Computed values

C1b MnPtSb by revPBE -> total magnetic moment per formula unit 4.10 μB
BaNiP2V (I-4m2) by LDA -> total magnetic moment per formula unit 0.79 μB
AgIn2NaSe4 (R3m) by r2SCAN+rVV10 -> total magnetic moment per formula unit 0.00 μB
In2Te5(I) (Cc) by r2SCAN+rVV10 -> total magnetic moment per formula unit 0.00 μB
Cr2N3Ta4 (C2/m) by LDA (remark: another spin order may be lower) -> total magnetic moment per formula unit 0.98 μB
Hf2S10SnV2 (P-3m1) by rVV10 (remark: another spin order may be lower) -> total magnetic moment per formula unit 2.09 μB
C8H6Br2Cl2CuN4 (P21/c) by r2SCAN+rVV10 -> total magnetic moment per formula unit 0.00 μB
CrH6Li3 (C2/m) by r2SCAN (remark: another spin order may be lower) -> total magnetic moment per formula unit 3.0 μB